{"formula": "NaMn2HO2", "sg": "Cc", "xc": "r²SCAN", "degree of spin polarisation of a current flowing in the best direction [%]": 0.0, "largest altermagnetic splitting between spin-up and spin-down bands [eV]": 0.00, "mean altermagnetic band splitting [eV]": 0.000, "stabilization energy of the best altermagnetic state over the best non-altermagnetic state [meV per magnetic atom]": -13.9}
{"formula": "F₄FeLi", "sg": "P-42₁m", "xc": "r2SCAN+U", "degree of spin polarisation of a current flowing in the best direction [%]": 0.0, "largest altermagnetic splitting between spin-up and spin-down bands [eV]": 0.00, "mean altermagnetic band splitting [eV]": 0.000, "stabilization energy of the best altermagnetic state over the best non-altermagnetic state [meV per magnetic atom]": -0.3}